Q: What does r2SCAN meta-GGA give for Na2S (sodium sulphide) (P63/mmc)?
A: The valence-band separation E_v1 − E_v2 is 0.67 eV.

Task: estimate the r²SCAN+rVV10 result for the bismuth scandium selenide BiScSe3 (P21/m).
Answer: valence-band separation E_v1 − E_v2 0.21 eV